Computed values

r2SCAN meta-GGA predicts that tetragonal FeCoIr (space group I4mm) has a magnetic moment of 1.96 μB/atom.
r2SCAN meta-GGA predicts that a triclinic NiSi3P2(11-1) slab (space group P1) (outermost layer 2 P, subsurface SiP and, on the other side, outermost layer 2 Si, subsurface Si) has a γ_avg of 1.19 J/m^2 and a mean direction-averaged surface stress (tensile positive) of 1.3 N/m.
r2SCAN meta-GGA gives Hf4Fe3Zn (space group P4/mmm) a magnetic moment of 0.06 μB/atom.
r2SCAN+D3(BJ) gives a sheet of rhombohedral MgSnSi2O6 (space group R3) (N = 3 layers) an energy of cleavage of 0.43 J/m^2.
r2SCAN+rVV10 predicts that Sb (0001) on top of La-ended La2SiO5 (010) (remark: this method failed a lab check: a work of adhesion's change between two substrates) has a W_sep of 0.39 J/m^2, an interfacial work of adhesion (bounded above by 2γ of the metal) of 0.39 J/m^2 and a contact angle (CA) of 73 degrees.
r2SCAN meta-GGA gives triclinic CdSnGeAsP (space group P1) (temperature: 600 K) a grain-interior phonon thermal conductivity parallel to a at 100 nm grain size of 1.2 W m⁻¹ K⁻¹, an intragrain lattice thermal conductivity along b for a grain size of 100 nm of 1.1 W m⁻¹ K⁻¹ and a grain-interior phonon thermal conductivity parallel to c at 100 nm grain size of 0.82 W m⁻¹ K⁻¹.
r2SCAN meta-GGA predicts that monoclinic K3CaHP2O8 (space group C2/m) has a hull distance of 0.0 meV/atom, an energy of cohesion of 4.98 eV atom⁻¹ and a D_calc of 2.77 g/cc.
r2SCAN+rVV10 predicts that monoclinic Rb3PaGe2Te6 (space group C2/m) has a rubidium 4p occupation number per atom of 6.0, a rubidium 4p band centre (filled states only, valence band top at zero) of -11.35 eV, a protactinium 6d occupation number per atom of 2.9, a protactinium 5f occupation number per atom of 1.6, a protactinium 5f band centre (filled states only, valence band top at zero) of -0.83 eV and a germanium 4s occupation number per atom of 1.9.